DFT results

Cr<sub>2</sub>VTe<sub>4</sub> (space group #8) was studied in r2SCAN, where its mean Bader basin volume (Cr) equals 12.8 Å³, its mean Bader basin volume (V) equals 12.5 Å³ and its mean Bader basin volume (Te) equals 34.1 Å³.